La<sub>2</sub>FeCoSi<sub>2</sub> in P-4m2, No. 115 by r2SCAN meta-GGA -> local magnetic moment on Fe 1.26 μB, local magnetic moment on Co -0.98 μB
lead sesquioxide in R-3, No. 148 by r2SCAN meta-GGA -> B/G 1.79, speed of sound (longitudinal) 2.65 km s⁻¹, transverse wave speed c<sub>T</sub> 1.50 km s⁻¹, Debye sound velocity v<sub>D</sub> 1.67 km s⁻¹, Debye characteristic temperature 190 K, minimum lattice thermal conductivity 0.46 W/(m K)
Na<sub>3</sub>PbSe in R-3m, No. 166 by r2SCANh -> net magnetization 0.00 μB/atom
VNi<sub>2</sub>Zn in Cmmm, No. 65 by HSE06 hybrid DFT -> Debye characteristic temperature from elastic data 480.2 K
zinc-blende aluminum arsenide (110) surface by r2SCAN meta-GGA -> surface ionization potential 5.62 eV; vs expt.: AlAs (F-43m): surface ionisation energy 6 eV
tetragonal Re2AlGaSi2 in I-4m2 by GGA-PBEsol (remark: doubtful: the gap is so narrow that the bands may be inverted) -> m<sub>h</sub>* (harmonic average over directions) 0.245 m_0
CdBiSb in C2 by r2SCAN+rVV10 -> V<sub>zz</sub> at the Cd nucleus -22.3 ×10²¹ V/m², asymmetry parameter η of the Cd EFG tensor 0.28, V<sub>zz</sub> at the Bi nucleus -30.7 ×10²¹ V/m², asymmetry parameter η of the Bi EFG tensor 0.28, unsigned quadrupole coupling constant (QCC) of Bi 313 MHz, highest-frequency Bi NQR line 51.9 MHz
SrLaFeRuO<sub>6</sub> in Pc, No. 7 by r2SCAN+U -> stiffness matrix element C<sub>11</sub> 272 GPa, stiffness matrix element C<sub>12</sub> 141 GPa, stiffness matrix element C<sub>13</sub> 141 GPa, stiffness matrix element C<sub>22</sub> 250 GPa, stiffness matrix element C<sub>23</sub> 114 GPa, stiffness matrix element C<sub>33</sub> 291 GPa
NaLaGa4S8 in Fddd, Mg on Ga's site, site 32h at 0.09 0.3 0.25 by r2SCAN with HSE06 band edges -> E<sub>ZPL</sub> (electron capture, initial charge 0) 2.57 eV, relaxation energy for electron capture in charge state 0 0.65 eV, ⟨ħω⟩ (e⁻ capture, initial q = 0) 27 meV, lower-bound Huang-Rhys factor for capture of an electron by the defect with charge 0 24.4, classical ΔE<sub>b</sub> for nonradiative electron capture at charge 0 1.41 eV, PL band maximum ħω_max for radiative capture of a CBM electron in charge state 0 1.92 eV
CsNaV<sub>2</sub>Br<sub>8</sub> in R-3, No. 148 by r2SCAN+U+rVV10 -> local magnetic moment on V 1.76 μB
GdSbBr<sub>6</sub> (11-2) surface in C2, No. 5 by r2SCAN+rVV10 -> specific surface energy 0.20 J/m^2
InGaS2 in C2/c by r2SCAN+rVV10 -> K<sub>0</sub> 27 GPa
BiInS<sub>3</sub> in R-3, No. 148 by GGA-PBEsol -> formation energy -0.46 eV per atom
LuSc<sub>3</sub>S<sub>4</sub>F<sub>4</sub> in I4mm, No. 107, (110) biaxial strain, ε<sub>∥</sub> = +2.25%, ε<sub>⊥</sub> = 0 by r2SCAN meta-GGA -> computed energy band gap 1.19 eV
ZnGa2GeAs4 in I-4 by r2SCAN+rVV10 -> formation energy -0.32 eV per atom
Sc6Al2N in Fm-3m by r2SCAN meta-GGA -> atomic volume 19.4 Å³/atom